Simulation summary

| crystal | symmetry | functional | unit cell volume [Å³] | number of atoms in the cell |
|---|---|---|---|---|
| Na2LiAg2F5 | Imm2 | PET-OMat-S (machine-learned potential) | 269.3 | 20 |
| Sb4SeS3Te2 | Pm | LDA | 263.4 | 10 |